First-principles data

Compound & Symmetry & Functional & Remark & Energy of mixing from MgCdSe2 and MgCdS2 in the Pc structure [meV/atom] \\
\hline
Mg2Cd2SeS3 & P1 & PBEsol+D3(BJ) & doubtful: it includes the strain energy of another functional's geometry & 13.56 \\